Calculated properties

Within DFT (PBEsol), HgMgS$_{2}$ in No. 115 (remark: doubtful) is found to have a mean high-frequency relative permittivity of 6.444, a mean coefficient of linear thermal expansion at room temperature of 2.221 ppm/°C and a n$_{∞}$ (orientational average) of 2.538.

Within r2SCAN meta-GGA, C$_{5}$Si$_{3}$Ti$_{2}$ in No. 156 (uniaxial strain ε = +0.5% along [0001]) is found to have a mean high-frequency relative permittivity of 10.36 and a n$_{∞}$ (orientational average) of 3.219.